{"formula": "pyrochlore Sc2Si2O7", "sg": "Fd-3m", "case": "at 8 GPa", "xc": "HSE06+BSE", "binding energy of the lowest direct exciton [eV]": 0.801, "energy of the lowest bright exciton [eV]": 5.209, "refractive index at 589 nm with excitons": 2.060, "expt.": "Sc2Si2O7 (C2/m) at ambient pressure: refractive index 1.785 (at 589 nm, middle principal value)"}
{"formula": "Ca2B2SiO7", "sg": "P-421m", "case": "ε_[100] = +1%, uniaxial", "xc": "G0W0+BSE", "refractive index at 589 nm with excitons": 1.760}
{"formula": "fluorite-type scandium dihydride", "sg": "Fm-3m", "xc": "r2SCAN", "formation energy [eV/atom]": -0.7, "expt.": "formation enthalpy -200 kJ/mol"}
{"formula": "V5WMo4", "sg": "P4/mmm", "xc": "r2SCAN", "field gradient Vzz (W) [×10²¹ V/m²]": 2.04, "field gradient's asymmetry (W)": 0.00}
{"formula": "bcc W(110) with a LaMg2(110) overlayer", "xc": "r2SCAN+rVV10", "work of separation [J/m²]": 3.00, "shortest distance across [Å]": 2.71, "contact potential [eV]": -1.35}
{"formula": "Aurivillius-phase barium bismuth tantalate", "sg": "I4/mmm", "xc": "GW (G0W0 from r2SCAN)", "theoretical least direct gap [eV]": 3.98, "quasiparticle weight at valence top": 0.75, "quasiparticle weight at conduction bottom": 0.82, "theoretical band gap with spin-orbit coupling [eV]": 3.15, "theoretical least direct gap with spin-orbit coupling [eV]": 3.46}
{"formula": "NiTh4N3", "sg": "Cmcm", "xc": "r2SCAN", "density [g/cm³]": 11.76, "energy above competing phases [meV/atom]": 32, "cohesive energy [eV/atom]": 6.71, "states at Fermi level [per eV per atom]": 0.67}
{"formula": "ilmenite-type lithium metaarsenate", "case": "calculated at 600 K", "xc": "r2SCAN", "frequency below which heat is carried in 100 nm grains (50%) [cm-1]": 112, "frequency below which heat is carried in 100 nm grains (90%) [cm-1]": 237}
{"formula": "amorphous Sb37S63", "xc": "r2SCAN+rVV10", "remark": "a learned potential made the glass", "density [g/cm³]": 4.001, "mean bond length [Å]": 2.491}
{"formula": "Rb2K3InI6", "sg": "C2/m", "xc": "r2SCAN+rVV10", "electrons per atom (filled shells, In 5p)": 0.9, "electrons per atom (filled shells, I 5p)": 5.7, "band centre from the valence band top (filled shells, I 5p) [eV]": -1.51}
{"formula": "Mg2Ti3O8", "sg": "P63mc", "case": "manganese atom occupying a magnesium lattice site (Mn_Mg), 2b position, (x, y, z) = (1/3, 2/3, 0.39), growth chemical potentials giving the defect its lowest E_form", "xc": "r2SCAN with HSE06 band edges", "formation energy with Fermi level at valence band top (charge +4) [eV]": -8.52, "formation energy with Fermi level at valence band top (charge +3) [eV]": -7.29, "formation energy with Fermi level at valence band top (charge +2) [eV]": -6.09, "formation energy with Fermi level at valence band top (charge +1) [eV]": -3.17, "formation energy with Fermi level at valence band top (charge 0) [eV]": -0.05}
{"formula": "Mg3Pd12Ag", "sg": "P4/mmm", "xc": "r2SCAN", "mean interband ε2 from 800 to 2500 nm": 37}
{"formula": "Rb2InNp3O12", "sg": "C2/m", "xc": "r2SCAN", "spin polarisation at Fermi level [%]": 100}
{"formula": "Nb3MoIr4", "sg": "Pmmm", "xc": "r2SCAN", "interband ε2 (3 eV)": 28, "interband ε2 (5 eV)": 14}
{"formula": "FeMnAl2", "sg": "P4/mmm", "case": "Ru substituting for Fe, 1 in 8", "xc": "r2SCAN", "remark": "doubtful: the cells may be in different spin or electronic states, so their differences needn't come from the stated change", "lattice constant a [Å]": 2.939, "lattice constant c [Å]": 6.011, "mean distance from the doped site to its 8 nearest neighbours [Å]": 2.543, "change in volume per atom [%]": 4.292}
{"formula": "ZnSc2O4", "sg": "Fd-3m", "xc": "r2SCAN", "electron effective mass [m_e]": 0.50}